Q: What does r2SCAN give for La2MgTiO6 (P21/c) (at 300 K)?
A: The phonon frequency below which 50% of the heat is carried for a grain size of 100 nm is 66 cm^-1 and the phonon frequency below which 90% of the heat is carried for a grain size of 100 nm is 346 cm^-1.

Q: What does r²SCAN+rVV10 give for AgSe3I (Pmna, no. 53) (at T = 300 K)?
A: The phonon frequency below which 50% of the heat is carried for a grain size of 100 nm is 20 cm^-1 and the phonon frequency below which 90% of the heat is carried for a grain size of 100 nm is 47 cm^-1.

Task: estimate the r2SCAN result for MgNb2S4 (Pnnm) (at 300 K).
Answer: phonon frequency below which 50% of the heat is carried for a grain size of 100 nm 118 cm^-1 and phonon frequency below which 90% of the heat is carried for a grain size of 100 nm 176 cm^-1

Q: What does r2SCAN give for La2(CN2)NCl (Cmmm) (at 300 K)?
A: The phonon frequency below which 50% of the heat is carried for a grain size of 100 nm is 77 cm^-1 and the phonon frequency below which 90% of the heat is carried for a grain size of 100 nm is 247 cm^-1.

Task: estimate the r²SCAN+rVV10 result for SrSn4Se8 (R-3m, no. 166) (at T = 300 K).
Answer: phonon frequency below which 50% of the heat is carried for a grain size of 100 nm 36 cm^-1 and phonon frequency below which 90% of the heat is carried for a grain size of 100 nm 120 cm^-1

Q: What does r²SCAN+rVV10 give for Sr2MnHfSe5 (Cmc21) (at 300 K)?
A: The phonon frequency below which 50% of the heat is carried for a grain size of 100 nm is 42 cm^-1 and the phonon frequency below which 90% of the heat is carried for a grain size of 100 nm is 113 cm^-1.

Task: estimate the r²SCAN+rVV10 result for BaSrMgSbAs (Cmc2_1, no. 36) (at T = 600 K).
Answer: phonon frequency below which 50% of the heat is carried for a grain size of 100 nm 46 cm^-1 and phonon frequency below which 90% of the heat is carried for a grain size of 100 nm 101 cm^-1

Q: What does r2SCAN give for MgNb2O6 (P2_1/c, no. 14) (at T = 300 K)?
A: The phonon frequency below which 50% of the heat is carried for a grain size of 100 nm is 91 cm^-1 and the phonon frequency below which 90% of the heat is carried for a grain size of 100 nm is 289 cm^-1.

Task: estimate the r²SCAN+rVV10 result for MnAl2Te4 (I-42m, no. 121) (at T = 300 K).
Answer: phonon frequency below which 50% of the heat is carried for a grain size of 100 nm 49 cm^-1 and phonon frequency below which 90% of the heat is carried for a grain size of 100 nm 107 cm^-1

Task: estimate the r2SCAN result for Cd2GeAs4 (Pnma) (at 600 K).
Answer: phonon frequency below which 50% of the heat is carried for a grain size of 100 nm 30 cm^-1 and phonon frequency below which 90% of the heat is carried for a grain size of 100 nm 83 cm^-1

Q: What does r2SCAN give for KVO2(SO4) (P2_12_12_1, no. 19) (at T = 300 K)?
A: The phonon frequency below which 50% of the heat is carried for a grain size of 100 nm is 66 cm^-1 and the phonon frequency below which 90% of the heat is carried for a grain size of 100 nm is 724 cm^-1.

Q: What does r2SCAN give for LiSrAs (Pnma, no. 62) (at T = 300 K)?
A: The phonon frequency below which 50% of the heat is carried for a grain size of 100 nm is 67 cm^-1 and the phonon frequency below which 90% of the heat is carried for a grain size of 100 nm is 124 cm^-1.

Task: estimate the r²SCAN+rVV10 result for Mn3PS8 (R-3m, no. 166) (at T = 600 K).
Answer: phonon frequency below which 50% of the heat is carried for a grain size of 100 nm 107 cm^-1 and phonon frequency below which 90% of the heat is carried for a grain size of 100 nm 207 cm^-1

Task: estimate the r2SCAN result for CaZrS3 (Pnma) (at 600 K).
Answer: phonon frequency below which 50% of the heat is carried for a grain size of 100 nm 68 cm^-1 and phonon frequency below which 90% of the heat is carried for a grain size of 100 nm 202 cm^-1

Q: What does r2SCAN give for m-MgB12C2 (at T = 300 K)?
A: The phonon frequency below which 50% of the heat is carried for a grain size of 100 nm is 272 cm^-1 and the phonon frequency below which 90% of the heat is carried for a grain size of 100 nm is 513 cm^-1.